With DFT (r2SCAN), we obtain for Sc3Au2Al4 in #12 a unscreened plasma energy of free electrons of 3.50 eV, a least unscreened plasma energy over polarisations of 2.92 eV, a lowest plasmon of 13.47 eV, a plasmonic quality −ε1/ε2 at 633 nm of 0.15, a sunlight absorbed by an opaque piece of 43 % and a daylight through a 10 nm film of 32 %.

With DFT (r2SCAN), we obtain for Ca2Pd3Ga4Sn in P-4m2 a unscreened plasma energy of free electrons of 5.19 eV, a least unscreened plasma energy over polarisations of 3.07 eV, a lowest plasmon of 12.89 eV, a plasmonic quality −ε1/ε2 at 633 nm of 0.97, a sunlight absorbed by an opaque piece of 32 % and a daylight through a 10 nm film of 40 %.

With r2SCAN+rVV10, we obtain for Mg2SnBi in #123 a unscreened plasma energy of free electrons of 9.36 eV, a least unscreened plasma energy over polarisations of 7.65 eV, a lowest plasmon of 12.90 eV, a plasmonic quality −ε1/ε2 at 633 nm of 2.3 and a sunlight absorbed by an opaque piece of 20 %.

Calculations on Y2Al2Ge in Cmcm with DFT (r2SCAN) yield a unscreened plasma energy of free electrons of 3.24 eV, a least unscreened plasma energy over polarisations of 2.07 eV, a lowest plasmon of 14.46 eV, a sunlight absorbed by an opaque piece of 50 %, a daylight through a 10 nm film of 26 % and a width of hyperbolic range of 0.00 eV.